r2SCAN predicts that tetragonal AgTeSe₂ (I4/mmm) has a mean Bader charge on silver atoms of 0.32 e, a mean Bader charge on tellurium atoms of 0.26 e and a mean Bader charge on selenium atoms of -0.29 e.